{"formula": "CuNiSc2", "sg": "P4/mmm", "xc": "r²SCAN", "remark": "metallic, and in good metals electrons carry most of the heat", "B/G": 2.38, "speed of sound (longitudinal) [km s⁻¹]": 5.53, "transverse speed of sound [km s⁻¹]": 2.87, "v_m [km s⁻¹]": 3.21, "θ_Debye [K]": 377, "minimum lattice thermal conductivity κ_min [W m-1 K-1]": 0.98}
{"formula": "Co3Tm2Si5", "sg": "C2/c", "xc": "r²SCAN", "remark": "metallic, and in good metals electrons carry most of the heat", "B/G": 1.63, "speed of sound (longitudinal) [km s⁻¹]": 6.06, "transverse speed of sound [km s⁻¹]": 3.52, "v_m [km s⁻¹]": 3.91, "θ_Debye [K]": 480, "minimum lattice thermal conductivity κ_min [W m-1 K-1]": 1.2}
{"formula": "BaMg2Cu2", "sg": "C2/m", "xc": "r²SCAN", "remark": "metallic, and in good metals electrons carry most of the heat", "B/G": 1.84, "speed of sound (longitudinal) [km s⁻¹]": 3.74, "transverse speed of sound [km s⁻¹]": 2.10, "v_m [km s⁻¹]": 2.33, "θ_Debye [K]": 239, "minimum lattice thermal conductivity κ_min [W m-1 K-1]": 0.52}
{"formula": "Cu3BiS4", "sg": "Pmn2_1", "xc": "r²SCAN", "remark": "metallic, and in good metals electrons carry most of the heat", "B/G": 4.56, "speed of sound (longitudinal) [km s⁻¹]": 4.21, "transverse speed of sound [km s⁻¹]": 1.73, "v_m [km s⁻¹]": 1.96, "θ_Debye [K]": 215, "minimum lattice thermal conductivity κ_min [W m-1 K-1]": 0.58}
{"formula": "Pd2La", "sg": "Cmcm", "xc": "r²SCAN", "remark": "metallic, and in good metals electrons carry most of the heat", "B/G": 3.67, "speed of sound (longitudinal) [km s⁻¹]": 3.79, "transverse speed of sound [km s⁻¹]": 1.70, "v_m [km s⁻¹]": 1.91, "θ_Debye [K]": 206, "minimum lattice thermal conductivity κ_min [W m-1 K-1]": 0.52}
{"formula": "Fe3CuSb12", "sg": "R-3", "xc": "r²SCAN", "remark": "metallic, and in good metals electrons carry most of the heat", "B/G": 1.45, "speed of sound (longitudinal) [km s⁻¹]": 4.58, "transverse speed of sound [km s⁻¹]": 2.74, "v_m [km s⁻¹]": 3.03, "θ_Debye [K]": 313, "minimum lattice thermal conductivity κ_min [W m-1 K-1]": 0.67}
{"formula": "Fe4TiSc", "sg": "F-43m", "xc": "r²SCAN", "remark": "metallic, and in good metals electrons carry most of the heat", "B/G": 1.62, "speed of sound (longitudinal) [km s⁻¹]": 6.22, "transverse speed of sound [km s⁻¹]": 3.62, "v_m [km s⁻¹]": 4.02, "θ_Debye [K]": 496, "minimum lattice thermal conductivity κ_min [W m-1 K-1]": 1.3}
{"formula": "BaFeBP2O9", "sg": "P-1", "xc": "r2SCAN+U", "B/G": 2.04, "speed of sound (longitudinal) [km s⁻¹]": 6.20, "transverse speed of sound [km s⁻¹]": 3.38, "v_m [km s⁻¹]": 3.77, "θ_Debye [K]": 486, "minimum lattice thermal conductivity κ_min [W m-1 K-1]": 1.4}
{"formula": "leiteite (zinc metaarsenite)", "xc": "r2SCAN+rVV10", "B/G": 1.81, "speed of sound (longitudinal) [km s⁻¹]": 3.84, "transverse speed of sound [km s⁻¹]": 2.16, "v_m [km s⁻¹]": 2.41, "θ_Debye [K]": 297, "minimum lattice thermal conductivity κ_min [W m-1 K-1]": 0.78}
{"formula": "In2AgMg3", "sg": "P4/mmm", "xc": "r²SCAN", "remark": "metallic, and in good metals electrons carry most of the heat", "B/G": 5.26, "speed of sound (longitudinal) [km s⁻¹]": 3.49, "transverse speed of sound [km s⁻¹]": 1.36, "v_m [km s⁻¹]": 1.54, "θ_Debye [K]": 166, "minimum lattice thermal conductivity κ_min [W m-1 K-1]": 0.45}
{"formula": "IrMgAgF6", "sg": "P-31c", "xc": "r²SCAN", "B/G": 3.48, "speed of sound (longitudinal) [km s⁻¹]": 3.66, "transverse speed of sound [km s⁻¹]": 1.67, "v_m [km s⁻¹]": 1.88, "θ_Debye [K]": 232, "minimum lattice thermal conductivity κ_min [W m-1 K-1]": 0.67}
{"formula": "GaFeTa", "sg": "Imma", "xc": "r²SCAN", "remark": "metallic, and in good metals electrons carry most of the heat", "B/G": 1.58, "speed of sound (longitudinal) [km s⁻¹]": 5.40, "transverse speed of sound [km s⁻¹]": 3.17, "v_m [km s⁻¹]": 3.51, "θ_Debye [K]": 432, "minimum lattice thermal conductivity κ_min [W m-1 K-1]": 1.1}
{"formula": "MoNb15O40F", "sg": "C2", "xc": "r²SCAN", "B/G": 2.61, "speed of sound (longitudinal) [km s⁻¹]": 7.53, "transverse speed of sound [km s⁻¹]": 3.79, "v_m [km s⁻¹]": 4.25, "θ_Debye [K]": 526, "minimum lattice thermal conductivity κ_min [W m-1 K-1]": 1.5}
{"formula": "Ba3Au2Zn2As4", "sg": "P-3m1", "xc": "r2SCAN+rVV10", "B/G": 1.76, "speed of sound (longitudinal) [km s⁻¹]": 3.83, "transverse speed of sound [km s⁻¹]": 2.18, "v_m [km s⁻¹]": 2.42, "θ_Debye [K]": 244, "minimum lattice thermal conductivity κ_min [W m-1 K-1]": 0.52}
{"formula": "MgGeS3O12", "sg": "R3c", "xc": "r²SCAN", "B/G": 2.14, "speed of sound (longitudinal) [km s⁻¹]": 6.50, "transverse speed of sound [km s⁻¹]": 3.49, "v_m [km s⁻¹]": 3.89, "θ_Debye [K]": 496, "minimum lattice thermal conductivity κ_min [W m-1 K-1]": 1.4}
{"formula": "C20H17N3O3", "sg": "P1", "xc": "r2SCAN+rVV10", "B/G": 3.17, "speed of sound (longitudinal) [km s⁻¹]": 3.67, "transverse speed of sound [km s⁻¹]": 1.73, "v_m [km s⁻¹]": 1.95, "θ_Debye [K]": 275, "minimum lattice thermal conductivity κ_min [W m-1 K-1]": 0.89}